Simulation summary

SevenNet-l3i5 (machine-learned potential) run on Ba3La4Se9 (R3) finished: average volume per atom = 36.5 Å³/atom
r2SCAN with HSE06 band edges run on Ga4O15Sr6Y2 (C2), substitutional Eu on the Y site finished: 300 K emission peak width (FWHM) for capture of a VBM hole by the -1 charge state = 0.59 eV
r2SCAN+rVV10 run on Ag2S2SnTe2Zn (Fmm2), 300 K finished: v_median of heat carriers along the axis of smallest κ = 1.1 km/s, median relaxation time τ of the heat carriers in the most thermally resistive direction = 12 ps
r2SCAN+D4 run on Td-tungsten telluride finished: formation energy from the elements = -0.12 eV per atom; vs experiment: formation enthalpy -38 kJ/mol, or -0.131 eV/atom (single crystal, 298.15 K, fluorine combustion calorimetry)